DFT results

hexagonal close-packed yttrium by PET-OMAD-S (machine-learned potential) => cell volume V (2 atoms) 62.65 Å³
monoclinic TaReO6 [P21/m] by r2SCAN+rVV10 => cell volume V 203.2 Å³, number of atoms in the cell 16, volume per atom 12.70 Å³
rhombohedral Na2Ti3Cl8 [R3m] by DFT (PBEsol) => cell volume V (hexagonal axes, 39 atoms) 816.0 Å³
LaScAgGa [F-43m] by PET-MAD-S 1.6 (machine-learned potential) => cell volume V 376.4 Å³, number of atoms in the cell 16
tetragonal Ho2Zn [I4/mmm] by vdW-DF3-opt2 => cell volume V 146.1 Å³, number of atoms in the cell 6
Al2CS [P-3m1] by r2SCAN+rVV10 => cell volume V 123.5 Å³, number of formula units Z 2
1H-CaAlSi by r2SCAN meta-GGA => cell volume V (Z = 1) 66.99 Å³, volume per atom 22.33 Å³
rhombohedral KBa2AgBr6 [R3] by r2SCAN meta-GGA => cell volume V (hexagonal axes) 1151 Å³, number of formula units Z 3